Calculated properties

PET-OMat-S (machine-learned potential) predicts that tetragonal Ti-Rh-Al compound TiRhAl5 (space group P4/mmm, no. 123) has a shear modulus (VRH average) of 65.70 GPa, a VRH-averaged elastic modulus E of 165.9 GPa, a c11 of 212.8 GPa, a c12 of 53.44 GPa, a c13 of 77.47 GPa and a c33 of 206.9 GPa.
r²SCAN predicts that monoclinic Hf-Pt-Pd compound Hf4Pt3Pd (space group Pm, no. 6) has a ΔH_f of -1.09 eV per atom.
r²SCAN predicts that orthorhombic Ta-Pd compound TaPd3 (010) (space group Pmmn, no. 59) has a surface energy of 1.92 J m-2.
OFR2 predicts that Mg2AuAg (space group Fm-3m) (started as Fm-3m) has a density of states N(E) averaged over approximately E_F ± 0.2 eV of 0.267 states/eV per atom and an avg. Fermi velocity v_F of 12.78 10⁵ m/s.